Simulation summary

DFT-r2SCAN predicts that amorphous Ca7Zr2La alloy (remark: a learned potential made the glass; the alloy has partly unmixed; some cells are partly ordered; this method failed its lab check) has a κ_total(100 K) of 2.13 W m-1 K-1, a κ_total(150 K) of 3.06 W m-1 K-1, a κ_total(200 K) of 3.98 W m-1 K-1, a κ_total(250 K) of 4.89 W m-1 K-1, a κ_total(400 K) of 7.61 W m-1 K-1 and a κ_total(500 K) of 9.40 W m-1 K-1.
DFT-r2SCAN gives amorphous Zr68P19Si8Pt5 (remark: a learned potential made the glass; this method failed its lab check) a κ_total(100 K) of 1.62 W m-1 K-1, a κ_total(150 K) of 2.29 W m-1 K-1, a κ_total(200 K) of 2.92 W m-1 K-1, a κ_total(250 K) of 3.55 W m-1 K-1, a κ_total(400 K) of 5.42 W m-1 K-1 and a κ_total(500 K) of 6.70 W m-1 K-1.
DFT-r2SCAN gives amorphous W-Ni alloy (27 at.% Ni, balance W) (remark: a learned potential made the glass; some cells are partly ordered; this method failed its lab check) a κ_total(600 K) of 11.5 W m-1 K-1.
DFT-r2SCAN predicts that amorphous Ni-Si-B alloy (20 at.% Si and 17 at.% B, balance Ni) (remark: a learned potential made the glass; this method failed its lab check) has a κ_total(600 K) of 10.1 W m-1 K-1.
DFT-r2SCAN predicts that amorphous W-Al-Hf-Si alloy (25 at.% Al, 15 at.% Hf and 15 at.% Si, balance W) (remark: a learned potential made the glass; some cells are partly ordered; this method failed its lab check) has a κ_total(600 K) of 7.66 W m-1 K-1.
DFT-r2SCAN gives amorphous Ir-Ti-Zr alloy (33 at.% Ti and 28 at.% Zr, balance Ir) (remark: a learned potential made the glass; this method failed its lab check) a κ_total(600 K) of 8.27 W m-1 K-1.
DFT-r2SCAN predicts that a-Ni-N-Mo (23 at.% N and 15 at.% Mo, balance Ni) (remark: a learned potential made the glass; this method failed its lab check) has a κ_total(100 K) of 2.08 W m-1 K-1, a κ_total(150 K) of 2.98 W m-1 K-1, a κ_total(200 K) of 3.81 W m-1 K-1, a κ_total(250 K) of 4.62 W m-1 K-1, a κ_total(400 K) of 7.03 W m-1 K-1 and a κ_total(500 K) of 8.67 W m-1 K-1.